DFT results

crystal, space group, case, method, result
cubic Rb₂LiScBr₆, "Fm3̄m, #225", -, r²SCAN, formation enthalpy -1.97 eV per atom
monoclinic Cu₃In₂AlO₆ (100) surface, "C2/m, #12", 14.3 Å film, GGA-PBE, valence band maximum below the vacuum level 5.66 eV
monoclinic Nb₃Ru₂CuSn₃ (010) surface, "Cc, #9", -, r²SCAN, surface energy per unit area 1.90 J/m^2
monoclinic Na₂LuInO₄, "C2/m, #12", -, the Bethe-Salpeter equation (on r²SCAN's bands), energy separation from S1 to the first bright excitonic state 0.000 meV